Crystal; Space group; Functional; E_surf for the lowest-energy termination of the most easily formed face in the C-rich limit [J m⁻²]; Electron work function for the energetically most favorable surface orientation and termination in the carbon-rich limit [eV]
V₃ZrC; Pnma; DFT-r2SCAN; 2.17; 3.62